Calculated properties

ScZr₂Sn in Cmcm, #63 / r2SCAN meta-GGA / bulk modulus: 82 GPa